## NiPd (P-6m2)
PET-OMat-S (machine-learned potential) results
unit-cell volume (Z = 1): 26.62 Å³

## orthorhombic GeSi2C2Sn (Imm2)
DFT-PBEsol results
unit-cell volume: 176.6 Å³
number of atoms in the cell: 12
volume per atom: 14.72 Å³

## orthorhombic Gd3Cd7 (Cmmm)
DFT-HSE06 results
unit-cell volume (20 atoms): 488.3 Å³

## Li3CuCl4 (R3m)
WC results
unit-cell volume (hexagonal axes, Z = 3): 479.1 Å³
volume per atom: 19.96 Å³

## K2ScIO6 (R-3m)
DFT-r2SCAN results
unit-cell volume (hexagonal axes, Z = 6): 847.8 Å³

## orthorhombic K6HfTi2O9 (Amm2)
DFT-r2SCAN results
unit-cell volume (72 atoms): 1184 Å³

## monoclinic CsRbLiSb (P21/m)
r2SCAN+rVV10 results
unit-cell volume: 321.7 Å³
number of atoms in the cell: 8

## monoclinic CaPdF5 (C2/c)
r2SCAN+SOC results
unit-cell volume: 429.6 Å³
number of atoms in the cell: 28

## cubic NbNiSi (F-43m)
PET-OMat-S (machine-learned potential) results
unit-cell volume (12 atoms): 182.6 Å³

## trigonal MgHgZnTe3 (P3m1)
PET-OMAD-S (machine-learned potential) results
unit-cell volume (6 atoms): 191.5 Å³
volume per atom: 31.92 Å³

## ZrSn2 (Fddd)
DFT-r2SCAN results
unit-cell volume (24 atoms): 547.0 Å³

## orthorhombic Ta2O5 (Cmmm)
PET-MAD-S 1.6 (machine-learned potential) results
unit-cell volume (Z = 2): 193.0 Å³
volume per atom: 13.78 Å³

## Ru2Pd3Pt3 (C222)
r2SCAN+SOC results
unit-cell volume: 233.9 Å³
number of formula units Z: 2

## hexagonal LiCaPb (P-6m2)
DFT-r2SCAN results
unit-cell volume: 232.1 Å³
number of atoms in the cell: 9

## trigonal BaYCu2Ge2 (P-3m1)
DFT (LDA) results
unit-cell volume: 125.0 Å³
number of formula units Z: 1
volume per atom: 20.83 Å³

## SeS (P1)
r2SCAN+D3(BJ) results
remark: doubtful: it relaxed to a cell whose proportions differ from the given one's by over 8%
unit-cell volume: 155.9 Å³
number of atoms in the cell: 6